crystal; space group; system; functional; result
AuAgBa4O6; No. 63; -; r²SCAN; "phonon free energy Fph(50 K) 41 meV/atom; phonon free energy Fph(100 K) 37 meV/atom; phonon free energy Fph(200 K) 19 meV/atom; phonon free energy Fph(298 K) -8 meV/atom; phonon free energy Fph(600 K) -133 meV/atom; phonon free energy Fph(1000 K) -357 meV/atom"
InNbO4; C2/m; at 600 K; r²SCAN; "lattice thermal conductivity 3.5 W/(m K); lattice thermal conductivity κl in the absence of isotopic disorder 3.5 W/(m K); lattice thermal conductivity at a crystallite size of 100 nm 2.8 W/(m K); thermal diffusivity α (lattice only) 1.3 mm²/s; ρc_v 2.67 MJ/(m³ K); heat-capacity-weighted anharmonic linewidth-to-frequency ratio in percent 5.7"
Co4Ti3Mg; No. 166; -; r²SCAN; atomic volume 13.2 A^3/atom
B2 AuMg(100) slab; No. 221; Au termination above Mg; r²SCAN; work function 4.68 eV
Ru3La2; No. 64; -; r²SCAN; "minimum Ru–Ru interatomic distance 2.47 angstrom; NN La–Ru separation 2.98 angstrom"
V2La3N6; No. 139; -; r²SCAN; "mean onsite force constant of the lanthanum atoms 167 N/m; mean onsite force constant of the vanadium atoms 329 N/m; mean onsite force constant of the nitrogen atoms 173 N/m"
In12AgLa4; No. 229; -; r²SCAN; N(EF) 0.44 per eV per atom
ordered Ta0.5Nb0.5AsP; No. 1; -; HISS; E_mix (ref. TaNbAs4 and TaNbP4, both Cm) 21.00 meV/atom
Cs3Hg2NiF9; P-3m1; -; r2SCAN+U; spacing between the uppermost valence band and the next one of like spin 0.19 eV
Ca4Sr2Ba3; No. 12; -; r²SCAN; "minimum Ca–Ca interatomic distance 3.97 angstrom; NN Sr–Ca separation 4.11 angstrom; NN Ba–Ca separation 4.21 angstrom; minimum Ba–Ba interatomic distance 4.24 angstrom"
InSm3S6; No. 58; -; r²SCAN; conduction-band effective mass 0.56 mₑ
RhTe6Cl3; No. 167; -; r2SCAN+rVV10 shifted to the HSE06 gap; "long-wavelength refractive index 3.25; ion-clamped dielectric constant 10.6; index of refraction at 589 nm 4.19; birefringence in the long-wavelength limit 0.207; double refraction for 589 nm light 0.369; direct absorption edge (α = 1 μm⁻¹) 1.84 eV"